Calculated properties

DFT (r2SCAN) predicts that FrNbF₆ in P4₂/mcm, no. 132 has a unit-cell volume (16 atoms) of 350.1 Å³.
MACE-MPA-0+D3(BJ) (machine-learned potential) gives monoclinic Li2ZrO3 in C2/c a volume of the conventional unit cell (24 atoms) of 241.9 Å³.